Computed values

r²SCAN with HSE06 band edges run on wurtzite zinc sulphide [P63mc, #186], Fe(Zn) defect finished: PL band width W(300 K) for electron capture by the +1 state = 0.29 eV
r²SCAN with HSE06 band edges run on LiGaSi2O6 [C2/c, #15], P(Si) defect (remark: The perfect crystal gains by a distortion that a defect or a carrier set off in another calculation, so it is probably unstable at 0 K, and these numbers are for the undistorted form) finished: luminescence band width at 300 K for capture of a hole by the defect with charge 0 = 0.92 eV
r²SCAN with HSE06 band edges run on CuMg2AlSe4 [I-42m, #121], vanadium dopant on a magnesium site (remark: further charges may be stable) finished: luminescence band width at 300 K for capture of a hole by the defect with charge 0 = 0.33 eV
r²SCAN+rVV10 with HSE06 band edges run on rubidium cadmium chloride (RbCdCl3) [Pnma, #62], O(Cl) defect, Wyckoff 4c, x = 0.47, y = 0.25, z = 0.1 finished: PL band width W(300 K) for electron capture by the 0 state = 0.62 eV
r²SCAN with HSE06 band edges run on Sr2GaNbO6 [I4/m, #87], F(O) defect, Wyckoff position 8h (0.22, 0.28, 0) (remark: further charges may be stable) finished: luminescence band width at 300 K for capture of a hole by the defect with charge 0 = 0.69 eV
HSE06 run on aluminum nitride (AlN), Co(i) defect finished: PL band width W(300 K) for electron capture by the +2 state = 0.61 eV
DD-RSH-CAM run on β-Si3N4 [P63/m], Mg on Si's site (remark: further charges may be stable) finished: PL band width W(300 K) for electron capture by the -1 state = 0.74 eV
r²SCAN with HSE06 band edges run on LiNbO3-type MgTiO3 [R3c], Cl on O's site (remark: further charges may be stable) finished: luminescence band width at 300 K for capture of a hole by the defect with charge 0 = 0.63 eV